When In₂Te₂S (No. 44) is calculated with HSE06 with spin–orbit coupling, the undoped conductivity σ divided by scattering time τ at 900 K is 0.00015 ×10¹⁸ per Ω m s.
When bismuth iodide (BiI₃) (No. 162) is calculated with r2SCAN with spin–orbit coupling (remark: The undoped crystal's own electrons and holes change the coefficient by 10 μV/K or more up to 10¹⁸ per cm³ at 900 K, and the second set's often at heavier doping and lower temperature too. Those values hang on the gap, and on giving electrons and holes the same relaxation time. r2SCAN usually makes a gap too narrow. HSE06 gives these bands a gap of 1.53 eV), the intrinsic electrical conductivity in the a direction divided by the relaxation time at 900 K is 0.0034 ×10¹⁸ per Ω m s and the intrinsic σ/τ along c at 900 K is 0.0019 ×10¹⁸ per Ω m s.